DFT results

At the r²SCAN level, CdMgSTe in I-4m2 (at 2 GPa) shows a cell parameter a of 5.672 Å, a lattice parameter c of 11.27 Å, a ρ_calc of 5.428 g/cm³, an avg. NN distance rNN of 2.645 Å, a minimum distance from Cd to its nearest neighbors of 2.620 Å and a largest Cd–ligand distance in the first coordination shell of 3.016 Å. At the r²SCAN level, Zr2MnPt9 in P4/mmm, #123 shows a cell parameter a of 3.995 Å, a lattice parameter c of 11.92 Å, a ρ_calc of 17.40 g/cm³ and an avg. NN distance rNN of 2.802 Å. At the r²SCAN level, yttrium orthovanadate in Cmcm, #63 shows a cell parameter a of 5.781 Å, a b of 8.640 Å and a lattice parameter c of 7.165 Å. At the r²SCAN level, W_Ti in TiNbAlC in P-3m1, #164 (1 in 8) shows a cell parameter a of 3.076 Å, a lattice parameter c of 13.79 Å, an average distance from the dopant site to its 3 nearest neighbors of 2.103 Å and a change in average atomic volume of -0.683 %. At the HSE06+D3 level, BClBrI in P21/m, #11 shows a cell parameter a of 6.719 Å, a b of 7.349 Å, a lattice parameter c of 6.756 Å, a ρ_calc of 2.869 g/cm³, an avg. NN distance rNN of 1.867 Å and a conventional unit-cell parameter β of 118.6 °. According to r²SCAN, a vanadium-on-Zr substitution (site 1 of 3) in Zr3MoAl2N2 in P3m1, #156 (1 in 12) has a cell parameter a of 3.179 Å, a lattice parameter c of 13.93 Å, an average distance from the dopant site to its 3 nearest neighbors of 2.063 Å and a change in average atomic volume of -1.875 %. According to r2SCAN+D3(BJ), Mo2VReS8 in Imm2 has a cell parameter a of 3.140 Å, a b of 24.57 Å, a lattice parameter c of 5.450 Å, a ρ_calc of 5.416 g/cm³, an avg. NN distance rNN of 2.371 Å and a minimum distance from Re to its nearest neighbors of 2.369 Å. According to HSE06, Mo_Sb in KB2SbO6 in R-3, #148 (1 in 4) has a cell parameter a of 4.924 Å, a lattice parameter c of 18.17 Å, an average distance from the dopant site to its 6 nearest neighbors of 1.943 Å and a change in average atomic volume of 0.163 %. According to PBEsol, SnGeSTe in Pm, #6 has a cell parameter a of 4.531 Å, a b of 4.067 Å and a lattice parameter c of 5.836 Å. According to r2SCAN+D3(BJ), Te_S in tin(IV) sulfide in C2/m, #12 (1 in 24) has a cell parameter a of 10.74 Å, a b of 6.466 Å, a lattice parameter c of 6.321 Å, an average distance from the dopant site to its 2 nearest neighbors of 2.732 Å and a change in average atomic volume of 2.331 %. Measurements on unstrained AgAlSe2 (chalcopyrite, I-42d) find a density of 5.07 g/cm³ (X-ray). According to HSE06, AgAlSe2 in P3m1 (-0.75% uniaxial strain along [1-100]) has a cell parameter a of 3.704 Å, a lattice parameter c of 7.155 Å, a ρ_calc of 5.690 g/cm³, an avg. NN distance rNN of 2.539 Å, a minimum distance from Al to its nearest neighbors of 2.508 Å and a largest Al–ligand distance in the first coordination shell of 2.618 Å. At the HSE06 level, CdHgZn2Te4 in P-4m2, #115 shows a cell parameter a of 4.483 Å and a lattice parameter c of 12.76 Å.